Calculated properties

Task: estimate the optB86b-vdW result for MgCu3B (space group P63/mmc, hexagonal).
Answer: unit cell volume (Z = 2) 120.1 Å³

Task: estimate the r2SCAN+U result for Ba2CrF6 (space group P21/c, monoclinic).
Answer: unit cell volume (18 atoms) 311.8 Å³